DFT results

compound	space group	case	method	remark	result	experiment
monoclinic Mg$_3$SeTe$_2$	Cc, no. 9	v$_\text{Te}$ defect, position 4a, x/a = 0.39, y/b = 0.25, z/c = 0.64	r²SCAN+rVV10 with HSE06 band edges	further charges may be stable	zero phonon line (electron capture at charge +1) 1.64 eV; relaxation energy (electron capture at charge +1) 0.91 eV; mean phonon energy (electron capture at charge +1) 18 meV; lower bound on the Huang Rhys factor (electron capture at charge +1) 51.0; classical barrier to nonradiative capture (electron capture at charge +1) 0.15 eV; emission peak if radiative (electron capture at charge +1) 0.73 eV	-
La4Co2Sn5	Amm2	(001) surface	r²SCAN	on the La side of (001), N next to La, H to La and Sn	barrier to splitting gaseous NH3 in r2SCAN 0.40 eV; barrier to splitting adsorbed NH3 in r2SCAN 1.11 eV; transition-state energy for splitting NH3 in r2SCAN 0.404 eV	-
rhombohedral NaZn$_4$As$_3$ (sodium zinc arsenide)	R$\bar{3}$m, no. 166	electron carriers	r²SCAN with spin–orbit coupling	The undoped crystal's own electrons and holes change the coefficient by 10 μV/K or more up to 10¹⁹ per cm³ at 600 K and up to 10¹⁹ at 900 K, and the second set's often at heavier doping and lower temperature too. Those values hang on the gap, and on giving electrons and holes the same relaxation time. r2SCAN usually makes a gap too narrow. HSE06 gives these bands a gap of 0.66 eV	highest power factor over relaxation time (300 K) 22 ×10¹⁰ W/(m K² s); highest power factor over relaxation time (600 K) 55 ×10¹⁰ W/(m K² s); highest power factor over relaxation time (900 K) 88 ×10¹⁰ W/(m K² s)	-
monoclinic AuCsI$_4$O$_{12}$	C2, no. 5	-	r²SCAN	-	bulk over shear modulus 1.50; longitudinal sound speed 2.56 km/s; transverse sound speed 1.52 km/s; mean sound speed 1.68 km/s; Debye temperature 193 K; minimum lattice thermal conductivity 0.46 W/(m K)	-
monoclinic Mg$_5$CrS$_6$ (magnesium chromium sulfide)	C2/m, no. 12	-	r²SCAN	-	mean Bader basin volume (Mg) 5.6 Å³; mean Bader basin volume (Cr) 11.4 Å³; mean Bader basin volume (S) 28.4 Å³	-
orthorhombic NiPd$_2$Sb$_2$ (nickel palladium antimonide)	Ibam, no. 72	-	a learned potential, on a structure that the potential relaxed and DFT didn't	-	volume by a learned potential, on a structure that it relaxed and DFT didn't 17.30 Å³ per atom; formation energy by a learned potential, on a structure that it relaxed and DFT didn't -0.452 eV per atom; energy above rivals by a learned potential, on a structure that it relaxed and DFT didn't 12 meV per atom	-
tetragonal ScZr$_2$In intermetallic	P4/mmm, no. 123	-	r²SCAN	-	calculated band gap 0.00 eV	-
tetragonal ordered YOI$_{0.5}$Br$_{0.5}$	P4mm, no. 99	-	r²SCAN+rVV10	-	energy above hull 5 meV/atom; cohesive energy 6.04 eV/atom; density 5.27 g/cm³; formation energy with spin-orbit coupling -3.147 eV/atom	-
monoclinic YIn$_3$N$_4$ (yttrium indium nitride)	Cm, no. 8	-	r²SCAN	-	bulk modulus 131 GPa	-
monoclinic Ca$_2$Ag$_3$F$_8$ (calcium silver fluoride)	C2/m, no. 12	-	r²SCAN	-	magnetic moment 0.08 μB/atom	-
orthorhombic BaZn$_2$O$_3$ (barium zinc oxide)	Immm, no. 71	-	HSE06	-	calculated least direct gap 3.72 eV; calculated band gap with spin-orbit coupling 3.16 eV	-
monoclinic AgHg$_2$RhF$_8$ (silver mercury rhodium fluoride)	P2/m, no. 10	-	r²SCAN+rVV10	-	distance to the next valence band 0.12 eV	-
AuCoS2	P63/mmc	-	PBEsol+DMFT	-	largest lasting moment of a d shell in the paramagnet 0.052 μB; largest instantaneous moment of a d shell 1.267 μB	-
CoPtBr6	C2/m	spins alternating (001) planes	HSE06	doubtful: it includes the strain energy of another functional's geometry	energy relative to the ferromagnetic start -0.72 meV per Co atom	-
ZrSi2 on InAs(110)	-	-	r²SCAN with HSE06 band edges	this method failed a lab check: a barrier's change between two contacts on one III–V crystal; this method failed a lab check: a barrier's change between two nitrides or other such compounds on Si or Ge	electron barrier -0.21 eV; hole barrier 0.46 eV	-
α-Ga4GeO8	C2/m	holes	HSE06 with spin–orbit coupling	The holes are so heavy that they may hop rather than move in bands, which the calculation assumes	highest power factor over relaxation time (300 K) 8.3 ×10¹⁰ W/(m K² s); highest power factor over relaxation time (600 K) 13 ×10¹⁰ W/(m K² s); highest power factor over relaxation time (900 K) 19 ×10¹⁰ W/(m K² s)	-
hexagonal TaMnC (tantalum manganese carbide)	P$\bar{6}$2m, no. 189	-	LDA	-	density of states within about 0.2 eV of the Fermi level 0.569 states/eV per atom	-
tetragonal lithium barium orthosilicate (Li$_2$BaSiO$_4$)	I$\bar{4}$2m, no. 121	lattice fixed to that of Li$_2$BaGeO$_4$	PBEsol	-	elastic constant C13 45.94 GPa; elastic constant C33 103.8 GPa; elastic constant C44 26.42 GPa; Poisson's ratio (Hill average) 0.308; longitudinal speed of sound in a polycrystal 5.356 km/s; transverse speed of sound in a polycrystal 2.822 km/s	-
SrGeO3	P-1	O vacancy, site 2i at 0.04 0.41 0.4	r²SCAN with HSE06 band edges	further charges may be stable	transition level above valence band (+2/0) 2.32 eV; transition level below conduction band (+2/0) 2.93 eV	-
monoclinic Sr$_4$MoO$_6$ (strontium molybdenum oxide)	C2/c, no. 15	-	r²SCAN+U	-	vibrational free energy (50 K) 50 meV/atom; vibrational free energy (100 K) 48 meV/atom; vibrational free energy (200 K) 35 meV/atom; vibrational free energy (298 K) 14 meV/atom; vibrational free energy (600 K) -91 meV/atom; vibrational free energy (1000 K) -287 meV/atom	-
trigonal CsKO$_3$Po	P$\bar{3}$m1, no. 164	-	r²SCAN shifted to the HSE06 gap	-	refractive index at long wavelengths 1.81; electronic permittivity 3.27; refractive index at 589 nm 1.85; birefringence at long wavelengths 0.086; birefringence at 589 nm 0.101; Abbe number 25	-
monoclinic ordered Sr$_3$Sb$_{0.5}$P$_{1.5}$	P2$_1$/m, no. 11	electron carriers	HSE06 with spin–orbit coupling	-	Seebeck coefficient at 300 K (doping 1e+18 per cm³) -310 μV/K; Seebeck coefficient at 300 K (doping 1e+19 per cm³) -120 μV/K; Seebeck coefficient at 300 K (doping 1e+20 per cm³) -71 μV/K; Seebeck coefficient at 300 K (doping 1e+21 per cm³) -54 μV/K	-
tetragonal calcium tungstate (CaWO$_4$)	I4$_1$/a, no. 88	(001) biaxial strain, ε$_∥$ = +1.5%, ε$_⊥$ = 0	HSE06+BSE	-	binding energy of the lowest direct exciton 1.490 eV; energy of the lowest bright exciton 4.567 eV; refractive index at 589 nm with excitons 2.033	unstrained CaWO4 (I41/a): refractive index = 1.92 (at 430 nm)
trigonal InIrSe$_3$ (indium iridium selenide)	P3, no. 143	-	r²SCAN	-	mean Bader basin volume (In) 17.5 Å³; mean Bader basin volume (Ir) 17.8 Å³; mean Bader basin volume (Se) 28.0 Å³	-